Computed values

Compound & Space group & Theory & Result \\
\hline
PbCdSn2Sb4 & I-4 & DFT (LDA) & conventional cell volume (Z = 2) 572.6 Å³; volume per atom 35.79 Å³ \\
CsHPo & Amm2 & DFT (r2SCAN) & conventional cell volume (12 atoms) 451.7 Å³; volume per atom 37.65 Å³ \\
oP10-chromium tetraboride & - & PET-OMat-S (machine-learned potential) & conventional cell volume (Z = 2) 73.78 Å³ \\
CdCeN$_{2}$ & R$\bar{3}$m & DFT (r2SCAN) & conventional cell volume (hexagonal axes) 219.1 Å³; number of atoms in the cell 12 \\
face-centered cubic lead & - & MS2 & conventional cell volume 118.7 Å³; number of atoms in the cell 4 \\
Zn$_{3}$AuSc$_{4}$ & P4/mmm & DFT (PBEsol) & conventional cell volume 145.4 Å³; number of formula units Z 1 \\
Sn$_{2}$NiLi & P$\bar{3}$m1 & DFT (PBEsol) & conventional cell volume 79.28 Å³; number of formula units Z 1 \\
Sr3Ni4Cu4 & I-43m & DFT (r2SCAN) & conventional cell volume 403.0 Å³; number of formula units Z 2 \\
PdAsSe & P2$_{1}$3 & DFT (PBEsol) & conventional cell volume (Z = 4) 224.8 Å³; volume per atom 18.74 Å³ \\
Co$_{4}$CeB & P6/mmm & DFT (r2SCAN) & conventional cell volume 148.3 Å³; number of atoms in the cell 12 \\
TiW2MoS2Se6 & Pmm2 & DFT (LDA) & conventional cell volume (Z = 1) 227.3 Å³ \\
Ge2H2Cl4 & P21/c & r2SCAN+D3(BJ) & conventional cell volume (Z = 2) 375.7 Å³ \\
GaAgZr & P6$_{3}$/mmc & DFT (PBEsol) & conventional cell volume (Z = 2) 106.6 Å³ \\
ZrNa$_{2}$SiO$_{5}$ & P2$_{1}$/c & DFT (r2SCAN) & conventional cell volume (Z = 8) 903.6 Å³ \\
chalcopyrite BeGeN$_{2}$ & - & hybrid DFT (HSE06) & conventional cell volume 146.0 Å³; number of formula units Z 4 \\
Ga$_{4}$Ir$_{4}$Mg$_{3}$ & Immm & DFT (r2SCAN) & conventional cell volume 351.6 Å³; number of atoms in the cell 22; volume per atom 15.98 Å³ \\